Computed values

Sn2Ca3SrO8 (space group #6) was studied in HSE06 hybrid DFT (remark: without LO-TO splitting), where its top zone-centre optical mode equals 628 cm-1.

Within r2SCAN meta-GGA, Al4InAs3P2 (space group #44) (remark: without LO-TO splitting) is found to have a top zone-centre optical mode of 437 cm-1.

Within HSE06 hybrid DFT, InV3 (space group #223) (P = 6 GPa) (remark: without LO-TO splitting) is found to have a top zone-centre optical mode of 265 cm-1.

LuInO3 (space group Pnma) was studied in r2SCAN meta-GGA (remark: has imaginary modes; without LO-TO splitting), where its top zone-centre optical mode equals 646 cm-1.

C5H12N2S (space group P21/c) (at 2 GPa) was studied in HSE06+D3(BJ) (remark: without LO-TO splitting), where its top zone-centre optical mode equals 3396 cm-1.

Within DFT (PBEsol), NaHTe (space group #5) (remark: without LO-TO splitting) is found to have a top zone-centre optical mode of 2005 cm-1.

OsCr8 (space group #139) was studied in PET-OMat-S (machine-learned potential) (remark: without LO-TO splitting), where its top zone-centre optical mode equals 338 cm-1.

CdZnMg4S6 (space group #12) was studied in HSE06 hybrid DFT (remark: without LO-TO splitting), where its top zone-centre optical mode equals 379 cm-1.

Mg2CuLaS4 (space group #63) was studied in r2SCAN meta-GGA (remark: has imaginary modes; without LO-TO splitting), where its top zone-centre optical mode equals 377 cm-1.

Within r2SCAN meta-GGA, TmNaS2 (space group #166) (remark: without LO-TO splitting) is found to have a top zone-centre optical mode of 288 cm-1.

ZnCuAuTi (space group #216) was studied in DFT (PBEsol) (remark: without LO-TO splitting), where its top zone-centre optical mode equals 224 cm-1.

Within PET-OMat-S (machine-learned potential), Ir4FeLa2Ge3 (space group #115) (remark: not the ground state; without LO-TO splitting) is found to have a top zone-centre optical mode of 260 cm-1.